Computed values

According to DFT-r2SCAN, Si₁₇C₁₈ in Cm has a magnetic moment per formula unit of 0.00 μB.
According to DFT-r2SCAN, CaNi3Al2 in P4/nmm has a total magnetic moment of 0.00 μB per formula unit.